At the r²SCAN level, CsCoCrO4 (Pmmn) shows a theoretical lowest unoccupied minus highest occupied band energy on the Brillouin-zone sampling grid (can exceed the band gap, 0 if smaller than 0.1 eV) of 0.00 eV.